[r2SCAN] Cd2SnSeS3 (space group Cm): mean distance from Se to its 3 nearest neighbours = 2.614 Å, mean distance from S to its 3 nearest neighbours = 2.505 Å
[r²SCAN+D3(BJ)] Sb4O2S2TeSe (space group Cm): mean distance from Se to its 3 nearest neighbours = 2.771 Å, mean distance from Te to its 3 nearest neighbours = 2.938 Å